silicon telluride (Si2Te3) (space group P1) / hybrid DFT (HSE06) / unit cell volume: 755.6 Å³ / number of formula units Z: 4 / volume per atom: 37.78 Å³
USe2Cl (space group Cmcm) / r²SCAN+rVV10 / unit cell volume: 405.9 Å³ / number of atoms in the cell: 16 / volume per atom: 25.37 Å³
ErHg2Cd (space group Fm-3m) / DFT (LDA) / unit cell volume (Z = 4): 332.2 Å³
BaCs3SbTe (space group P-6m2) / r²SCAN+rVV10 / unit cell volume (6 atoms): 264.2 Å³
Na2N2F (space group C2/m) / AM05 / unit cell volume (10 atoms): 130.3 Å³
Ru8CaSr7F48 (space group P-1) / DFT (r2SCAN) / unit cell volume: 814.7 Å³ / number of atoms in the cell: 64 / volume per atom: 12.73 Å³
PdBaGe (space group P213) / DFT-PBE / unit cell volume: 321.7 Å³ / number of formula units Z: 4
3R-zirconium dichloride (space group R3m) / DFT (r2SCAN) / unit cell volume (hexagonal axes, 9 atoms): 204.9 Å³ / volume per atom: 22.77 Å³
K2Rb2OBr2 (space group I4/mmm) / DFT-PBEsol / unit cell volume (Z = 2): 453.9 Å³
rhombohedral sulfur / r²SCAN+D3(BJ) / unit cell volume (hexagonal axes, 18 atoms): 416.0 Å³
anti-CdI2-type silver subfluoride / DFT (r2SCAN) / unit cell volume: 44.44 Å³ / number of formula units Z: 1
Hf2GeSb (space group R3m) / DFT (r2SCAN) / unit cell volume (hexagonal axes): 264.8 Å³ / number of atoms in the cell: 12
Zr3HfN4 (space group P4/mmm) / PET-MAD-S 1.6 (machine-learned potential) / unit cell volume: 96.26 Å³ / number of atoms in the cell: 8
GaZr3C2 (space group P63/mmc) / DFT (r2SCAN) / unit cell volume (Z = 2): 188.8 Å³
CrB-type niobium monoboride (space group Cmcm) / MACE-MPA-0 (machine-learned potential) / unit cell volume (Z = 4): 92.38 Å³ / volume per atom: 11.55 Å³
CeRu3Al2 (space group P-3m1) / DFT (r2SCAN) / unit cell volume (Z = 1): 92.82 Å³
BiIrMg (space group F-43m) / DFT (r2SCAN) / unit cell volume (Z = 4): 261.6 Å³ / volume per atom: 21.80 Å³
NaCrSe2O8 (space group C2/m) / DFT (r2SCAN) / unit cell volume: 313.0 Å³ / number of formula units Z: 2 / volume per atom: 13.04 Å³
dicobalt boride (Co2B) (space group I4/mcm) / r²SCAN0 / unit cell volume: 111.5 Å³ / number of formula units Z: 4
selenium (Se) (space group P3121) / vdW-DF2 / unit cell volume: 93.19 Å³ / number of atoms in the cell: 3 / volume per atom: 31.06 Å³
CuBa2Te3 (space group P-6) / DFT-PBE / unit cell volume: 296.0 Å³ / number of formula units Z: 1 / volume per atom: 49.33 Å³
hexagonal close-packed titanium / MACE-MPA-0 (machine-learned potential) / unit cell volume: 34.55 Å³ / number of atoms in the cell: 2
VTe5 (space group Cmcm) / DFT (r2SCAN) / unit cell volume (Z = 4): 800.4 Å³
K4GeSe4 (space group P21) / r²SCAN+rVV10 / unit cell volume (18 atoms): 563.9 Å³ / volume per atom: 31.33 Å³
MnZn2PN4 (space group Amm2) / DFT-PBEsol / unit cell volume: 168.4 Å³ / number of formula units Z: 2
Ni2RuMo (space group I-4m2) / DFT-PBEsol / unit cell volume: 98.76 Å³ / number of formula units Z: 2 / volume per atom: 12.34 Å³
AlKCs2Cl6 (space group Fm-3m) / WC / unit cell volume (Z = 4): 1178 Å³
SnNaI3 (space group R3c) / r²SCAN+rVV10 / unit cell volume (hexagonal axes, 30 atoms): 1171 Å³
AgPd (space group P3m1) / MACE-MPA-0 (machine-learned potential) / unit cell volume: 66.67 Å³ / number of formula units Z: 2
silica (SiO2) (space group P213) / CHGNet 0.3.0 (machine-learned potential) / unit cell volume (24 atoms): 380.2 Å³
CuRbO2 (space group Cmcm) / r²SCAN+rVV10 / unit cell volume (Z = 4): 302.4 Å³
zinc oxide (ZnO) (space group P63/mmc) / DFT (LDA) / unit cell volume (4 atoms): 52.20 Å³